Calculated properties

intermetallic HfPd2Al (space group P63/mmc)
functional: LDA
remark: doubtful: it includes the strain energy of another functional's geometry
ΔE relative to Fm-3m: -11.07 meV per atom